Simulation summary

Within HSE06, orthorhombic RuNiPt4 [Amm2] is found to have a N(E) within ~0.4 eV of EF of 0.544 states/eV per atom, a spin polarization near the Fermi level of -7.03 % and a maximum site-projected spin moment of 1.794 μB.

Within PBEsol, a neutral Te vacancy (V_Te) (next to 2 Ni) in monoclinic NiSnTe4 [P2/m] (calculated in a cell of 24 atoms) is found to have a N(E) within ~0.4 eV of EF of 0.515 states/eV per atom.

Within HISS, the neutral Sc self-interstitial (Sc_i) in cubic ScCu6O8 [Fm-3m] (calculated in a cell of 30 atoms) is found to have a N(E) within ~0.4 eV of EF of 0.326 states/eV per atom.

NbPt5Pd2 [I4/mmm] was studied in optB88-vdW, where its N(E) within ~0.4 eV of EF equals 0.864 states/eV per atom.

Within SCAN, Hf3ZrSi2 [Fmm2] is found to have a N(E) within ~0.4 eV of EF of 0.425 states/eV per atom.

Within PBEsol, tetragonal Sr2Pd3ZnAl4 [P-4m2] is found to have a N(E) within ~0.4 eV of EF of 0.551 states/eV per atom.

Ti on the Mo site (Ti_Mo) in tetragonal TaVMoRu [P4mm] (1-in-8 replacement) was studied in SOGGA, where its N(E) within ~0.4 eV of EF equals 0.672 states/eV per atom.

Within r2SCAN, trigonal Ta2CN [P-3m1] is found to have a N(E) within ~0.4 eV of EF of 0.323 states/eV per atom.

Within PBEsol, a neutral Co vacancy (V_Co) (next to 9 Co and 3 Zn) in hexagonal Co3Zn [P-6m2] (calculated in a cell of 36 atoms) is found to have a N(E) within ~0.4 eV of EF of 0.971 states/eV per atom, a spin polarization near the Fermi level of -39.97 %, a net magnetic moment of the simulation cell (spin only) of 37.01 μB and a maximum site-projected spin moment of 1.655 μB.

Within PBEsol, Pt5Ga [P2/m] is found to have a N(E) within ~0.4 eV of EF of 0.804 states/eV per atom and an ω_max(Γ) of the simulation cell of 209.5 cm^-1.

Within r2SCAN+rVV10, a neutral La vacancy (V_La) (site 2 of 2) in monoclinic La6CO5 [C2/m] (calculated in a cell of 36 atoms) is found to have a N(E) within ~0.4 eV of EF of 0.329 states/eV per atom.

Within PBEsol, Al on the Cu site (Al_Cu) (site 1 of 2) in tetragonal Cu3AsS4 [I-42m] (1-in-12 replacement) is found to have a N(E) within ~0.4 eV of EF of 0.333 states/eV per atom.

Within LDA, MnFeAu4Zn2 [P4/mmm] is found to have a N(E) within ~0.4 eV of EF of 0.614 states/eV per atom, a spin polarization near the Fermi level of -52.32 %, a maximum site-projected spin moment of 3.554 μB and a local orbital moment on the most magnetic species of -0.012 μB.

orthorhombic Nb5WC2N4 [Imm2] was studied in r2SCAN, where its N(E) within ~0.4 eV of EF equals 0.311 states/eV per atom.

LaNi4Ge [Cmmm] was studied in PBEsol, where its N(E) within ~0.4 eV of EF equals 0.649 states/eV per atom.

Within mBEEF, Au substituting for Ir (site 1 of 2) in Ti6Ir7Al16 [Fm-3m] (1 in 7) is found to have a N(E) within ~0.4 eV of EF of 0.390 states/eV per atom.